Task: estimate the r²SCAN result for HfTiO4 (hafnium titanate) (P-1).
Answer: hole polaron level depth (ε_pol − E_VBM) 1.58 eV and self-trapped hole (STH) binding energy 0.49 eV